First-principles data

Within PET-OMat-S+D3(BJ) (machine-learned potential), Ga5N3As2 (C2) is found to have a volume of the conventional unit cell of 305.1 Å³ and a number of formula units Z of 2.
AsMgPSn (I212121) was studied in PBEsol, where its cell volume V equals 418.0 Å³ and its number of formula units Z equals 4.
Within r2SCAN, AsMgPd5 (P4/mmm) is found to have a unit cell volume of 110.2 Å³ and a number of formula units Z of 1.
Within PET-OMat-S (machine-learned potential), AuCu4Hf (F-43m) is found to have a cell volume V of 332.8 Å³ and a number of atoms in the cell of 24.
kesterite copper zinc tin selenide was studied in GAM, where its conventional cell volume equals 408.7 Å³ and its number of atoms in the cell equals 16.
Within r2SCAN, Pb3Cd3S2Se4 (P-3m1) is found to have a unit cell volume of 302.2 Å³ and a number of formula units Z of 1.
NbO6Pb2Ti (Pmm2) was studied in PBEsol, where its unit cell volume equals 126.7 Å³ and its number of atoms in the cell equals 10.
rock-salt SnSe (Fm-3m) was studied in r²SCAN+SOC, where its cell volume V equals 217.4 Å³, its number of formula units Z equals 4 and its volume per atom equals 27.18 Å³.
AlAs2Ga3N2 (Pm) was studied in PBEsol, where its unit cell volume equals 130.9 Å³ and its number of atoms in the cell equals 8.
ZnThN2 (Pnma) was studied in HSE06, where its unit cell volume equals 241.8 Å³, its number of atoms in the cell equals 16 and its volume per atom equals 15.11 Å³.
lead monoxide (Pm-3m) was studied in r2SCAN, where its volume of the unit cell equals 32.20 Å³ and its number of atoms in the cell equals 2.
ScTi5N6 (C2/m) was studied in PBEsol, where its volume of the unit cell equals 229.5 Å³ and its number of atoms in the cell equals 24.